Simulation summary

monoclinic Ca3Sr2As4 (P21/c) / r²SCAN+rVV10 / heat capacity per unit mass at constant volume and 298 K: 0.361 J/(g K)
monoclinic GaIn2F5 (C2/c) / r²SCAN+rVV10 / heat capacity per unit mass at constant volume and 298 K: 0.447 J/(g K)
monoclinic PdK2F4 (C2/m) / r²SCAN / heat capacity per unit mass at constant volume and 298 K: 0.594 J/(g K)
rhombohedral Y6Sr7SF30 (R-3) / r²SCAN / heat capacity per unit mass at constant volume and 298 K: 0.552 J/(g K)
rhombohedral HgK4P2 (R-3m) / r²SCAN+rVV10 / heat capacity per unit mass at constant volume and 298 K: 0.400 J/(g K)
Ca2TeO5 (C2/c) / r²SCAN / heat capacity per unit mass at constant volume and 298 K: 0.530 J/(g K)
huanghoite (BaCeC2O6F) / r²SCAN+U / heat capacity per unit mass at constant volume and 298 K: 0.445 J/(g K)
LuMnO3 (Pnma) / r²SCAN+U / heat capacity per unit mass at constant volume and 298 K: 0.352 J/(g K)